First-principles data

Calculations on SrYZn2 in P4/mmm with DFT-r2SCAN yield a calculated bandgap of 0.00 eV. Calculations on Y4ZrN5 in I4/m with WC yield a calculated bandgap of 0.00 eV. Calculations on PtSn2 in I4/mcm with HSEsol+SOC yield a calculated bandgap of 0.00 eV. Calculations on CsRbV2Br8 in R-3 with r2SCAN+U+rVV10 yield a calculated bandgap of 2.05 eV.